Calculated properties

HSE06 run on CsTeF5 in Pnma finished: theoretical direct band gap = 6.39 eV, theoretical E_g (with SOC) = 6.32 eV, theoretical SOC-corrected minimum direct gap = 6.32 eV
HSE06 run on Ca2CrH6 in Fm-3m finished: theoretical direct band gap = 0.65 eV